DFT results

HSE12s run on Au3ZnGa2 in P4/mmm finished: unit-cell volume = 102.1 Å³, number of formula units Z = 1
DFT (LDA) run on tetragonal GeSnTe2 in P4/mmm, no. 123 finished: volume of the unit cell = 110.7 Å³, number of atoms in the cell = 4
MACE-MPA-0 (machine-learned potential) run on trigonal CuIn2Ni2 in P3m1, no. 156 finished: unit cell volume (Z = 1) = 82.46 Å³
DFT-PBEsol run on orthorhombic Al3AsInP3 in Amm2, no. 38 finished: cell volume V (16 atoms) = 355.4 Å³
HSE06+D3 run on BiNbO4 in Pnna finished: conventional cell volume = 323.5 Å³, number of formula units Z = 4
DFT-HSE06 run on tetragonal Al5CoPt4 in P4/mmm, no. 123 finished: conventional cell volume (Z = 1) = 139.4 Å³, volume per atom = 13.94 Å³
DFT (LDA) run on wurtzite ZnTe in P63mc finished: unit cell volume (Z = 2) = 109.4 Å³
DFT-r2SCAN run on tetragonal Ga2MgY3 in P4/mmm, no. 123 finished: unit cell volume = 145.0 Å³, number of formula units Z = 1
DFT-r2SCAN run on tetragonal AlMn6Si in P4/mmm, no. 123 finished: unit cell volume (8 atoms) = 104.6 Å³, volume per atom = 13.08 Å³
DFT (LDA) run on ScIr3Al2 in P4/mmm finished: unit cell volume (6 atoms) = 84.53 Å³, volume per atom = 14.09 Å³
DFT-r2SCAN run on monoclinic K2Mo2O7 in P21/c, no. 14 finished: cell volume = 321.4 Å³, number of atoms in the cell = 22
DFT-r2SCAN run on orthorhombic LuN2OTa in Pmc21, no. 26 finished: cell volume V (10 atoms) = 124.0 Å³, volume per atom = 12.40 Å³
DFT-PBEsol run on TaNbC2 in P-6m2 finished: cell volume V = 45.35 Å³, number of atoms in the cell = 4
PBE+D3(BJ) run on trigonal Nb3Se7TeW in P3m1, no. 156 finished: unit cell volume = 257.0 Å³, number of formula units Z = 1, volume per atom = 21.41 Å³
DFT-r2SCAN run on triclinic GeO8Si2Sn in P1, no. 1 finished: unit-cell volume = 181.9 Å³, number of atoms in the cell = 12
r²SCAN+U+rVV10 run on trigonal Cl9K3MgMn2 in P-3m1, no. 164 finished: cell volume = 369.8 Å³, number of formula units Z = 1, volume per atom = 24.65 Å³
DFT-r2SCAN run on NaY2Te3 in Immm finished: conventional cell volume (Z = 2) = 362.0 Å³
MACE-MPA-0 (machine-learned potential) run on rhombohedral GaO3Sc in R32, no. 155 finished: volume of the conventional unit cell (hexagonal axes, Z = 6) = 329.7 Å³
r²SCAN+D4 run on rhombohedral F3NpO in R3m, no. 160 finished: volume of the conventional unit cell (hexagonal axes) = 238.9 Å³, number of formula units Z = 3
DFT-PBEsol run on orthorhombic CuHfNiSn4Zr in Pmm2, no. 25 finished: cell volume V = 153.3 Å³, number of atoms in the cell = 8
DFT-r2SCAN run on ZrZn2Ge in I4/mmm finished: cell volume V (Z = 2) = 138.0 Å³
DFT-PBEsol run on orthorhombic AuLaS2 in Pnnm, no. 58 finished: unit cell volume (8 atoms) = 195.7 Å³, volume per atom = 24.46 Å³
DFT-r2SCAN run on Ni2RhS4 in Imma finished: cell volume V = 434.8 Å³, number of formula units Z = 4
r²SCAN+rVV10 run on monoclinic CeCs2Se4Th in P2/m, no. 10 finished: conventional cell volume (8 atoms) = 273.0 Å³